Compound; Symmetry; Functional; Result
Nb6TeSe2; C2/m, No. 12; r2SCAN+rVV10; "ΔE_hull 8 meV/atom; cohesive energy Ec 5.93 eV atom⁻¹; Fermi-level density of states 0.66 per eV per atom; bare electronic specific heat coefficient γ 14.04 mJ/(mol K²); theoretical density 7.72 g/cc; formation energy per atom including spin-orbit coupling -0.532 eV atom⁻¹"
HfTi2Pd4Sb4; I-42m, No. 121; DFT-r2SCAN; "CV at 50 K 85 J/(mol K); CV at 100 K 183 J/(mol K); CV at 200 K 245 J/(mol K); CV at 298 K 261 J/(mol K); CV at 600 K 271 J/(mol K); CV at 1000 K 273 J/(mol K)"
NiCo5S8; F-43m, No. 216; DFT-r2SCAN; "CV at 50 K 35 J/(mol K); CV at 100 K 130 J/(mol K); CV at 200 K 258 J/(mol K); CV at 298 K 302 J/(mol K); CV at 600 K 336 J/(mol K); CV at 1000 K 344 J/(mol K)"
Hf6Zn5In; Immm, No. 71; DFT-r2SCAN; "ΔE_hull 53 meV/atom; cohesive energy Ec 4.19 eV atom⁻¹; Fermi-level density of states 0.52 per eV per atom; bare electronic specific heat coefficient γ 14.6 mJ/(mol K²); theoretical density 11.42 g/cc; formation energy per atom including spin-orbit coupling -0.197 eV atom⁻¹"